Calculated properties

ThIrCd (P$\bar{6}$2m, hexagonal)
functional: r²SCAN
conventional cell volume (9 atoms): 201.2 Å³

ordered Ge$_{0.5}$Sn$_{0.5}$O$_2$ (Cmmm, orthorhombic)
functional: SevenNet-l3i5 (machine-learned potential)
cell volume V (12 atoms): 133.8 Å³
volume per atom: 11.15 Å³

PtCoB$_2$ (I$\bar{4}$m2, tetragonal)
functional: PET-OMat-S (machine-learned potential)
cell volume (16 atoms): 150.6 Å³

Co5Ge (P2/m)
functional: r²SCAN
volume of the unit cell (6 atoms): 67.88 Å³

CsMg$_2$Cu$_2$As$_3$ (Pmmm, orthorhombic)
functional: PBEsol
unit-cell volume: 181.2 Å³
number of atoms in the cell: 8

body-centered cubic vanadium
functional: rev-vdW-DF2
volume of the conventional unit cell: 26.38 Å³
number of atoms in the cell: 2

Sc$_2$SeTe (P6$_3$/mmc, hexagonal)
functional: r²SCAN
cell volume: 185.0 Å³
number of formula units Z: 2

zirconium diselenide (P4$_2$/nmc, tetragonal)
functional: PBEsol
unit cell volume (6 atoms): 139.1 Å³